{"formula": "ScI3", "sg": "R-3", "case": "at 300 K", "xc": "r²SCAN+rVV10", "grain-interior phonon thermal conductivity parallel to a at 100 nm grain size [W/(m·K)]": 1.3, "intragranular κ_lat along the b axis (grain size 100 nm) [W/(m·K)]": 1.3, "intragrain lattice thermal conductivity along c for a grain size of 100 nm [W/(m·K)]": 0.41}